Simulation summary

Within DFT (r2SCAN), YHfF7 (space group P21) is found to have a low-frequency dielectric constant of 7.4. ZnSc2Se4 (space group Fd-3m) was studied in DFT (r2SCAN), where its low-frequency dielectric constant equals 16.5. Within DFT (PBEsol), Ba2TaNbO7 (space group Cm) is found to have a low-frequency dielectric constant of 8.2. Within DFT (PBEsol), CsNO2 (space group C2) is found to have a low-frequency dielectric constant of 5.6. Tl2SiS3 (space group P-1) was studied in r2SCAN and r2SCAN+rVV10, where its low-frequency dielectric constant equals 17.8. GdZnAsO (space group P4/nmm) was studied in r2SCAN and HSE06, where its low-frequency dielectric constant equals 24.6. Within DFT (r2SCAN), zircon-type YAsO4 (space group I4_1/amd) is found to have a low-frequency dielectric constant of 9.3. Within DFT (r2SCAN), ScAl2F9 (space group P-3m1) is found to have a low-frequency dielectric constant of 5.5. Na2LiTlI4 (space group Cmmm) (+1% biaxial (010) strain at constant perpendicular cell length) was studied in DFT (r2SCAN), where its low-frequency dielectric constant equals 16.0. orthorhombic LaGaO3 (space group Pnma) was studied in PBE0, where its low-frequency dielectric constant equals 25.9. Experiment gives it a static permittivity of 25 (orthorhombic, at 1 MHz). Rb2MgCdF6 (space group Fm-3m) (under biaxial strain of +2.25% in the (001) plane) was studied in DFT (r2SCAN), where its low-frequency dielectric constant equals 7.7. LuInV2O8 (space group I-4m2) was studied in DFT (r2SCAN), where its low-frequency dielectric constant equals 14.0. CaBi2SnO6 (space group R3) was studied in DFT (r2SCAN), where its low-frequency dielectric constant equals 34.5. Within DFT (r2SCAN), KAlSeTe (space group I2_12_12_1) is found to have a low-frequency dielectric constant of 8.6. Within r2SCAN and r2SCAN+rVV10, ScInSe2 (space group R-3m) is found to have a low-frequency dielectric constant of 40.7. Within DFT (r2SCAN), K2LiGaF6 (space group Fm-3m) is found to have a low-frequency dielectric constant of 7.2. Within DFT (PBEsol), NaHSe (space group Ama2) is found to have a low-frequency dielectric constant of 5.0. ZnZrNb2O8 (space group P2) was studied in DFT (r2SCAN), where its low-frequency dielectric constant equals 32.7. Within DFT (r2SCAN), K3H2F (space group Immm) (at p = 4.5 GPa) is found to have a low-frequency dielectric constant of 5.1. Within DFT (PBEsol), antifluorite Li2S (space group Fm-3m) is found to have a low-frequency dielectric constant of 7.4. HfTiSi2C4 (space group P3m1) was studied in DFT (PBEsol) (remark: doubtful), where its low-frequency dielectric constant equals 18.4. Within r2SCAN and r2SCAN+rVV10, Ba2LaGaSe5 (space group P-1) is found to have a low-frequency dielectric constant of 12.5. BaMgBiF (space group P4/nmm) was studied in r2SCAN and r2SCAN+rVV10, where its low-frequency dielectric constant equals 14.8.